* TaNbW2B4 in Pmm2, orthorhombic: r²SCAN shear modulus 212 GPa, Young's modulus 523 GPa, Poisson ratio 0.23, density 13.2 g/cm³, hydrostatic bulk modulus 322 GPa, universal anisotropy index 0.13
* Zr3Al3C5 in P63/mmc: r²SCAN shear modulus 166 GPa, Young's modulus 392 GPa; vs expt.: shear modulus 157 GPa (ceramic), Young's modulus 374 GPa (ceramic)